Simulation summary

HfO2, Ru hopping between interstitial positions, monoclinic, +1 charge state, unpaired electrons: 1; r2SCAN (remark: this method missed its lab check); migration energy within the (1 0 0) plane: 3.21 eV